* rhombohedral Al7P2AsSb4 (R3m): DFT-r2SCAN (remark: without LO-TO splitting) ω_max(Γ) 439 cm-1
* rhombohedral PtPbH6 (R-3m): PET-OMat-S (machine-learned potential) (remark: without LO-TO splitting) ω_max(Γ) 2121 cm-1
* trigonal Sr3Ga3Ge2NbO14 (P321): DFT-r2SCAN (remark: without LO-TO splitting) ω_max(Γ) 830 cm-1
* cubic Hf3N4 (I-43d), +3% uniaxial strain along [110], other dimensions held: DFT-PBEsol (remark: without LO-TO splitting) ω_max(Γ) 666 cm-1
* VRu2Ga (Fm-3m): SevenNet-l3i5 (machine-learned potential) (remark: without LO-TO splitting) ω_max(Γ) 221 cm-1
* cubic AuGeSb (F-43m): PET-OMat-S (machine-learned potential) (remark: without LO-TO splitting) ω_max(Γ) 101 cm-1
* trigonal BaVBiO6 (P312): r2SCAN+D3(BJ)-ATM (remark: without LO-TO splitting) ω_max(Γ) 675 cm-1
* monoclinic MgNb5O12 (C2): MACE-MPA-0 (machine-learned potential) (remark: without LO-TO splitting) ω_max(Γ) 661 cm-1